DFT results

We ran r2SCAN+SOC on Ga5P2AsSb2 (I-4m2) and found that its volume of the conventional unit cell (20 atoms) is 479.4 Å³.